First-principles data

Formula, Symmetry, Theory, Mean force constant of Sn by PBEsol [N/m]
SmPtSn, Pnma, "PBEsol, harmonic", 150